Calculated properties

## hexagonal potassium calcium fluorocarbonate (KCa(CO3)F) (P-6m2)
r2SCAN results
averaged K self-IFC: 46 N/m
averaged Ca self-IFC: 127 N/m
averaged C self-IFC: 922 N/m
averaged O self-IFC: 387 N/m
averaged F self-IFC: 69 N/m

## orthorhombic magnesium hydroxide fluoride (Mg(OH)F) (Pnma)
r2SCAN results
averaged Mg self-IFC: 190 N/m
averaged O self-IFC: 417 N/m
averaged H self-IFC: 291 N/m
averaged F self-IFC: 107 N/m